DFT results

Task: estimate the DFT (r2SCAN) result for orthorhombic YMgGaSn (#47).
Answer: elastic tensor component C11 132 GPa, elastic tensor component C12 36.5 GPa, elastic tensor component C13 47.0 GPa, elastic tensor component C22 102 GPa, elastic tensor component C23 33.1 GPa and elastic tensor component C33 93.4 GPa

Q: What does DFT (r2SCAN) give for tetragonal CuAgAu2 (#123)?
A: The elastic tensor component C11 is 164 GPa, the elastic tensor component C12 is 121 GPa, the elastic tensor component C13 is 133 GPa, the elastic tensor component C33 is 155 GPa, the elastic tensor component C44 is 50.2 GPa and the elastic tensor component C66 is 30.7 GPa.

Task: estimate the DFT (r2SCAN) result for orthorhombic Mg2SnGeN4 (#31).
Answer: elastic tensor component C11 292 GPa, elastic tensor component C12 93.9 GPa, elastic tensor component C13 77.1 GPa, elastic tensor component C22 260 GPa, elastic tensor component C23 89.7 GPa and elastic tensor component C33 260 GPa

Task: estimate the DFT (r2SCAN) result for hexagonal Na3Y3(BO3)4 (#186).
Answer: elastic tensor component C11 178 GPa, elastic tensor component C12 59.3 GPa, elastic tensor component C13 43.4 GPa, elastic tensor component C33 105 GPa and elastic tensor component C44 29.8 GPa

Task: estimate the DFT (r2SCAN) result for tetragonal TaPd6Pt (#139).
Answer: elastic tensor component C11 288 GPa, elastic tensor component C12 171 GPa, elastic tensor component C13 166 GPa, elastic tensor component C33 273 GPa, elastic tensor component C44 103 GPa and elastic tensor component C66 108 GPa

Q: What does r2SCAN+rVV10 give for monoclinic La5S6 (#12)?
A: The elastic tensor component C46 is 21.6 GPa.

Q: What does DFT (r2SCAN) give for K4UO2(CO3)3 (C2/c)?
A: The elastic tensor component C11 is 45.3 GPa, the elastic tensor component C12 is 23.7 GPa, the elastic tensor component C13 is 24.8 GPa, the elastic tensor component C22 is 65.7 GPa, the elastic tensor component C23 is 21.7 GPa and the elastic tensor component C33 is 49.8 GPa.

Q: What does DFT (r2SCAN) give for Ba3Y2O5Cl2 (I4/mmm)?
A: The elastic tensor component C11 is 136 GPa, the elastic tensor component C12 is 72.9 GPa, the elastic tensor component C13 is 37.0 GPa, the elastic tensor component C33 is 99.5 GPa, the elastic tensor component C44 is 25.0 GPa and the elastic tensor component C66 is 58.7 GPa.

Task: estimate the DFT (r2SCAN) result for La8CoPt2 (C2/m).
Answer: elastic tensor component C11 43.9 GPa, elastic tensor component C12 17.1 GPa, elastic tensor component C13 19.1 GPa, elastic tensor component C22 70.9 GPa, elastic tensor component C23 21.8 GPa and elastic tensor component C33 39.1 GPa

Q: What does r2SCAN+rVV10 and r2SCAN give for monoclinic AgAlTeS (#9)?
A: The elastic tensor component C11 is 84.8 GPa, the elastic tensor component C12 is 39.5 GPa, the elastic tensor component C13 is 51.3 GPa, the elastic tensor component C22 is 87.5 GPa, the elastic tensor component C23 is 53.3 GPa and the elastic tensor component C33 is 70.4 GPa.

Q: What does DFT (r2SCAN) give for La2CoRh4P3 (P-4m2)?
A: The elastic tensor component C11 is 244 GPa, the elastic tensor component C12 is 104 GPa, the elastic tensor component C13 is 126 GPa, the elastic tensor component C33 is 247 GPa, the elastic tensor component C44 is 81.8 GPa and the elastic tensor component C66 is 44.4 GPa.

Q: What does r2SCAN+rVV10 give for C14H8CuN6O2 (P-1)?
A: The elastic tensor component C45 is -1.1 GPa, the elastic tensor component C46 is -0.5 GPa and the elastic tensor component C56 is 1.3 GPa.

Q: What does r2SCAN+U+rVV10 give for triclinic Fe(CO3)(O2) (#1)?
A: The elastic tensor component C45 is 3.7 GPa, the elastic tensor component C46 is 23.6 GPa and the elastic tensor component C56 is 3.7 GPa.

Task: estimate the DFT (r2SCAN) result for tetragonal CaAu5Zn (#119) (remark: elastically unstable).
Answer: elastic tensor component C11 121 GPa, elastic tensor component C12 127 GPa, elastic tensor component C13 82.7 GPa, elastic tensor component C33 194 GPa, elastic tensor component C44 14.7 GPa and elastic tensor component C66 24.5 GPa

Q: What does r2SCAN+U give for orthorhombic Bi2FeIrO8 (#65)?
A: The elastic tensor component C11 is 315 GPa, the elastic tensor component C12 is -1.9 GPa, the elastic tensor component C13 is 166 GPa, the elastic tensor component C22 is 270 GPa, the elastic tensor component C23 is 72.1 GPa and the elastic tensor component C33 is 318 GPa.

Q: What does r2SCAN+rVV10 give for La4Bi2AsP (P2/m)?
A: The elastic tensor component C11 is 106 GPa, the elastic tensor component C12 is 34.0 GPa, the elastic tensor component C13 is 46.3 GPa, the elastic tensor component C22 is 107 GPa, the elastic tensor component C23 is 46.6 GPa and the elastic tensor component C33 is 97.8 GPa.

Q: What does DFT (r2SCAN) give for cubic PdTi2S4 (#227)?
A: The elastic tensor component C11 is 134 GPa, the elastic tensor component C12 is 93.1 GPa and the elastic tensor component C44 is 38.1 GPa.

Q: What does r2SCAN+rVV10 give for triclinic K2CdSb(SH)S3 (#2)?
A: The elastic tensor component C44 is 11.1 GPa, the elastic tensor component C55 is 8.5 GPa, the elastic tensor component C66 is 8.3 GPa, the elastic tensor component C14 is 2.4 GPa, the elastic tensor component C15 is 0.0 GPa and the elastic tensor component C16 is -1.3 GPa.

Q: What does DFT (r2SCAN) give for orthorhombic La6ZnSi2 (#71)?
A: The elastic tensor component C11 is 68.1 GPa, the elastic tensor component C12 is 22.6 GPa, the elastic tensor component C13 is 24.2 GPa, the elastic tensor component C23 is 23.6 GPa and the elastic tensor component C33 is 68.9 GPa.

Task: estimate the r2SCAN+U result for FeInF6 (R-3).
Answer: elastic tensor component C15 -5.9 GPa

Task: estimate the DFT (r2SCAN) result for tetragonal MoFeNi2 (#139).
Answer: elastic tensor component C11 257 GPa, elastic tensor component C12 179 GPa, elastic tensor component C13 185 GPa, elastic tensor component C33 338 GPa, elastic tensor component C44 136 GPa and elastic tensor component C66 152 GPa

Q: What does DFT (r2SCAN) give for monoclinic Cu2O(SeO4) (#12)?
A: The elastic tensor component C11 is 116 GPa, the elastic tensor component C12 is 55.5 GPa, the elastic tensor component C13 is 72.4 GPa, the elastic tensor component C22 is 126 GPa, the elastic tensor component C23 is 62.3 GPa and the elastic tensor component C33 is 174 GPa.

Task: estimate the DFT (r2SCAN) result for orthorhombic Sc5Si6 (#65).
Answer: elastic tensor component C11 225 GPa, elastic tensor component C12 39.8 GPa, elastic tensor component C13 78.1 GPa, elastic tensor component C22 253 GPa, elastic tensor component C23 45.4 GPa and elastic tensor component C33 160 GPa

Q: What does r2SCAN+rVV10 give for triclinic C34H18O20Sr5 (#2)?
A: The elastic tensor component C44 is 10.4 GPa, the elastic tensor component C55 is 10.1 GPa, the elastic tensor component C66 is 14.2 GPa, the elastic tensor component C14 is 2.4 GPa, the elastic tensor component C15 is 2.4 GPa and the elastic tensor component C16 is 2.7 GPa.